First-principles data

compound	symmetry	case	method	Sommerfeld coefficient γ (r2SCAN, SOC-corrected where applicable) [mJ/(mol K²)]
B6 Mg2 Nb1	P6/mmm	spin-orbit: if heavy	r2SCAN with the coupling to phonons	4.33